When Sr2TeF2 (I4/mmm) is calculated with diffusion Monte Carlo on cohesion (with LDA's fixed nodes), the cohesive energy by diffusion Monte Carlo is 4.86 eV per atom.

When the β-AlIn0.25Ga0.75O3/β-AlGaO3 heterojunction, pseudomorphic on β-Al0.25Ga1.75O3(−201) is calculated with a dielectric-dependent hybrid + SOC, the electron barrier from the first layer into the second is 0.181 eV, the calculated first layer's gap is 5.776 eV and the calculated second layer's gap is 6.143 eV.

We ran r2SCAN+rVV10 with HSE06 band edges on a native erbium interstitial (Er_i) in PrErH2Cl4 (P-6m2) (reservoirs: phases into which the host would decompose) (remark: further charges may be stable) and found that its formation energy with Fermi level at valence band top (charge +3) is -7.73 eV and its formation energy with Fermi level at valence band top (charge +2) is -4.84 eV.

We ran optB88-vdW on GeSb2Te4 (R3m) and found that its volume is 32.7 Å³ per atom.

We ran r2SCANh on K2CdSnTeSeS2 (P1) and found that its electronic permittivity is 4.89, its lowest optical vibration at Γ is 41 cm⁻¹ and its highest vibration at Γ, with the longitudinal shift is 352 cm⁻¹.

We ran DFT (r2SCAN) on a (1 1 0) slab of cesium hexafluorosilicate (Fm-3m) and found that its surface energy is 0.19 J/m².

When AuSb2Xe2F12 (P-1) is calculated with r2SCAN+rVV10, the isochoric specific heat at 298 K is 0.382 J/(g K).

When a (0001) slab of In3W4Se11 (P-3) is calculated with r2SCAN+rVV10, the surface ionization energy is 5.40 eV.

When Ba2Sn (Fm-3m) is calculated with hybrid DFT (HSE06), the calculated least direct gap is 0.53 eV, the calculated band gap with spin-orbit coupling is 0.48 eV and the calculated least direct gap with spin-orbit coupling is 0.48 eV.

We ran DFT (r2SCAN) on CuIrO4 (Cmmm) and found that its largest atomic moment is 0.66 μB, its magnetisation is 0.00 T, its size of the spin polarisation at Fermi level is 0.00 % and its lead of parallel spins over the best other order is -14.5 meV per magnetic atom.

When the (102) surface of Hg5Pb (Pmmn) is calculated with DFT (PBEsol), the surface energy is 0.32 J/m².

When LuCd3 (Cmcm) is calculated with DFT (r2SCAN) (remark: metallic, and in good metals electrons carry most of the heat), the bulk over shear modulus is 2.06, the longitudinal sound speed is 3.39 km/s, the transverse sound speed is 1.84 km/s, the mean sound speed is 2.06 km/s, the Debye temperature is 217 K and the minimum lattice thermal conductivity is 0.49 W/(m K).

When calcium thiogallate (Fddd) is calculated with r2SCANh, the static dielectric constant is 10.0. Experimentally, CaGa2S4 (Fddd) has a static permittivity of 15 (orthorhombic).

We ran DFT (r2SCAN) on Ca2NiPt3Sb4 (P-4m2) and found that its interband ε2 (0.5 eV) is 77, its interband ε2 (0.75 eV) is 35, its interband ε2 (1 eV) is 26, its interband ε2 (1.25 eV) is 25, its interband ε2 (1.5 eV) is 14 and its interband ε2 (2 eV) is 9.6.

When Sn substituting for Pd in SrZrPdTe3 (P21/m) (1 in 4) is calculated with vdW-DF-cx (remark: doubtful: it includes the strain energy of another functional's geometry), the substitution energy is 1.09 eV.

When Ba2CN2BrI (Cm) is calculated with DFT (PBEsol), the volume is 27.7 Å³ per atom.

When BaPb2(CO3)2F2 (R-3m) is calculated with hybrid DFT (HSE06), the calculated band gap is 5.43 eV.

We ran DFT (r2SCAN) on AgSn (P21/m) and found that its states at the Fermi level is 0.36 per eV per atom.

We ran DFT (r2SCAN) on Fe4Te5 (P2/c) and found that its calculated band gap is 0.69 eV.

We ran GW (G0W0@r2SCAN) on TlPd3O4 (Fm-3m) and found that its quasiparticle weight at valence top is 0.71 and its quasiparticle weight at conduction bottom is 0.72.

When TiNi7 (P-6m2) is calculated with DFT-LDA, the spin polarisation near the Fermi level is -31.90 % and the largest spin moment on one atom is 0.226 μB.

When FeAu3C6N6 (P-31m) is calculated with WC, the calculated band gap is 0.00 eV.

We ran r2SCAN+rVV10 on Na2TlBiBr6 (R3) and found that its hole mass (in the ab plane) is 1.1 m_e and its hole mass (along c) is 1.3 m_e.

When NaU3O8 (P-62m) is calculated with r2SCAN+U, the sizes of spin moments (with spin-orbit coupling, U) is 0.84 μB.